Simulation summary

| Crystal | Symmetry | Method | Unscreened free-carrier plasma energy ħω_p [eV] | Minimum unscreened plasma energy over polarizations [eV] | Lowest plasmon excitation energy [eV] | Plasmonic quality factor −ε1/ε2 at 633 nm | Solar-weighted absorptance of an optically thick sample [%] | Visible light transmission (VLT) through a 10 nm film [%] |
|---|---|---|---|---|---|---|---|---|
| orthorhombic MnRu₄Al₃ | Pmmm | r2SCAN | 4.85 | 3.82 | 20.11 | 0.17 | 40 | 33 |
| monoclinic Ba₃Ag₄Zn₂ | C2/m | r2SCAN | 3.75 | 3.19 | 7.43 | 0.86 | 35 | 41 |